DFT results

Compound & Space group & Functional & Result \\
\hline
Al1 N4 Y3 & Pm, No. 6 & r²SCAN & conventional cell volume (8 atoms) 125.4 Å³; volume per atom 15.67 Å³ \\
CsBi3S5 & Pnma & r²SCAN+rVV10 & volume of the unit cell (Z = 4) 1043 Å³ \\
C2 Sc1 W1 & P6$_3$/mmc, No. 194 & r²SCAN & volume of the conventional unit cell (8 atoms) 88.56 Å³ \\
paraelectric SbSI & - & AM05 & cell volume 386.6 Å³; number of formula units Z 4 \\
Ni1 V5 & Cmmm, No. 65 & PET-OMat-S (machine-learned potential) & unit-cell volume (12 atoms) 155.3 Å³ \\
Co1 In1 La2 Y1 & P4/mmm, No. 123 & r²SCAN & cell volume 143.8 Å³; number of formula units Z 1; volume per atom 28.75 Å³ \\
Pd9AgBi2 & P4/mmm & HSE & cell volume (Z = 1) 198.8 Å³; volume per atom 16.57 Å³ \\
Ge4 Nb1 Ti1 & F222, No. 22 & MACE-MPA-0 (machine-learned potential) & volume of the conventional unit cell 389.9 Å³; number of atoms in the cell 24; volume per atom 16.25 Å³ \\
GeSiC2 & P3m1 & GGA-PBEsol & unit cell volume 88.83 Å³; number of atoms in the cell 8 \\
B2 Ba1 O6 Sn1 & R$\bar{3}$, No. 148 & GGA-PBEsol & unit cell volume (hexagonal axes) 385.2 Å³; number of atoms in the cell 30 \\
Ga1 In1 Se2 & I222, No. 23 & vdW-DF & unit cell volume 469.0 Å³; number of formula units Z 4; volume per atom 29.31 Å³ \\
Co2 Fe3 Ni1 & P4/mmm, No. 123 & GGA-PBE & unit cell volume (Z = 1) 69.04 Å³; volume per atom 11.51 Å³ \\
N1 W1 & P6$_3$mc, No. 186 & MACE-MPA-0 (machine-learned potential) & volume of the conventional unit cell (4 atoms) 48.09 Å³ \\
Cu1 Ga2 In1 O4 & P$\bar{6}$m2, No. 187 & GGA-PBEsol & unit cell volume 94.55 Å³; number of formula units Z 1 \\
NbV5C4 & P4/m & LDA & conventional cell volume (Z = 1) 93.86 Å³; volume per atom 9.386 Å³ \\
Hf1 Hg1 S6 Sc2 & Imma, No. 74 & r²SCAN & cell volume V 1838 Å³; number of formula units Z 8; volume per atom 22.98 Å³ \\
AlB2-type TaB2 & P6/mmm & PW91 & volume of the unit cell (3 atoms) 27.77 Å³; volume per atom 9.255 Å³ \\
Ba1 Cs1 F1 Te1 & P4/nmm, No. 129 & PET-MAD-S 1.6+D3(BJ) (machine-learned potential) & conventional cell volume (Z = 2) 270.0 Å³ \\
As1 Br5 Rb2 & I4mm, No. 107 & r²SCAN & volume of the conventional unit cell (16 atoms) 591.2 Å³ \\
C1 Co1 Ir2 Mg1 & P4/mmm, No. 123 & LDA & unit cell volume 60.65 Å³; number of formula units Z 1; volume per atom 12.13 Å³ \\
Al3 Ru4 W1 & Cmmm, No. 65 & GGA-PBEsol & unit cell volume (32 atoms) 434.0 Å³ \\
VW3O8 & Immm & GGA-PBEsol & unit-cell volume 258.0 Å³; number of atoms in the cell 24 \\
C8H24N6NiO4 & P-1 & rVV10 & unit cell volume (43 atoms) 343.8 Å³; volume per atom 7.995 Å³ \\
Cu1 Li2 N2 Sc1 & P$\bar{4}$m2, No. 115 & GGA-PBEsol & cell volume V (6 atoms) 61.32 Å³ \\